compound; space group; method; remark; result
double perovskite cesium sodium scandium chloride; No. 225; PBEsol; -; unit-cell volume (40 atoms) 1127 Å³
YAgS2; No. 156; PBEsol; -; volume of the conventional unit cell (4 atoms) 89.17 Å³
CdCo3V4O12; Im-3; PBEsol; doubtful; unit-cell volume (Z = 2) 376.5 Å³
LiNiO6Cl; No. 149; PBEsol+U; -; "unit-cell volume (9 atoms) 85.20 Å³; volume per atom 9.467 Å³"
NbW4RuC6; No. 187; PET-OMat-S (machine-learned potential); -; "volume of the conventional unit cell 127.5 Å³; number of atoms in the cell 12"
In4PAs3; Cmm2; GFN1-xTB (tight binding); -; "cell volume 885.5 Å³; number of formula units Z 4; volume per atom 27.67 Å³"
L10 VIr; P4/mmm; HSE06; -; "unit cell volume (Z = 1) 26.89 Å³; volume per atom 13.45 Å³"
RbAuSe; No. 63; r2SCANh; -; "conventional cell volume (Z = 4) 395.0 Å³; volume per atom 32.92 Å³"
CuInBr4; No. 12; LDA; -; unit-cell volume (Z = 2) 302.3 Å³
TaW3S8; No. 44; rev-vdW-DF2; -; "conventional cell volume 437.6 Å³; number of atoms in the cell 24; volume per atom 18.23 Å³"
Ti4WN5; Immm; SevenNet-0 (machine-learned potential); -; "unit-cell volume 194.3 Å³; number of atoms in the cell 20"
Y3Mg3PdAg2; No. 189; r²SCAN; -; "conventional cell volume 206.4 Å³; number of atoms in the cell 9"
Ta2MoB4; Imm2; r²SCAN; -; "cell volume V 140.6 Å³; number of formula units Z 2"
InAg7S4; No. 12; PBEsol; -; volume of the conventional unit cell (Z = 2) 559.2 Å³
LiSrCaMg2AlN4; No. 11; r²SCAN; -; unit cell volume (Z = 2) 257.8 Å³
Pb2SBr2; No. 166; r2SCAN+rVV10; -; "volume of the conventional unit cell (hexagonal axes) 469.6 Å³; number of formula units Z 3"